Computed values

According to hybrid DFT (HSE06), a pair made of a vacant Si site and Sb incorporated on the Si sublattice in zincblende SiGe (long-range-ordered alloy) (remark: Sb_Si–v_Si(-2) can rearrange into a lower defect; Sb_Si–v_Si can rearrange into a lower defect) has a complex binding energy for (Sb_Si-Va_Si)[2-] from Sb_Si[1+] + Va_Si[3-] (energy released on pairing) of 1.10 eV.
According to hybrid DFT (HSE06), B on Si's site next to interstitial Li in alpha-quartz SiO2 (P3221) has a complex binding energy for (B_Si-Li_i)[1+] from B_Si[0] + Li_i[1+] (energy released on pairing) of 0.25 eV and a complex binding energy for (B_Si-Li_i)[0] from B_Si[1-] + Li_i[1+] (energy released on pairing) of 1.46 eV.
At the PBE0 level, B on Si's site next to N on O's site in HfSiO4 (I41/amd) shows a complex binding energy for (B_Si-N_O)[3+] from B_Si[1-] + N_O[4+] (energy released on pairing) of 4.56 eV, a complex binding energy for (B_Si-N_O)[1-] from B_Si[1-] + N_O[0] (energy released on pairing) of 0.34 eV and a complex binding energy for (B_Si-N_O)[2-] from B_Si[1-] + N_O[1-] (energy released on pairing) of -0.60 eV.
At the hybrid DFT (HSE06) level, a pair made of a vacant P site and Te incorporated on the P sublattice in GaP (remark: Te_P–v_P can rearrange into a lower defect; v_P(-3) can rearrange into a lower defect; v_P can rearrange into a lower defect; a lower state of v_P(-3) may be missing) shows a complex binding energy for n-type limit, E_F = E_c (energy released on pairing) of 0.51 eV.